Crystal, Space group, Functional, Result
cubic WAg, Pm3̄m, PBE, unit cell volume 33.19 Å³; number of atoms in the cell 2
cubic Be₄SO₇, F4̄3m, PET-OMat-S+D3(BJ) (machine-learned potential), unit cell volume 379.6 Å³; number of formula units Z 4
tetragonal NpBr₄F, I4/m, r2SCAN+rVV10, unit cell volume (Z = 2) 378.5 Å³
HfRu3, Pm-3m, PBEsol, unit cell volume 59.27 Å³; number of formula units Z 1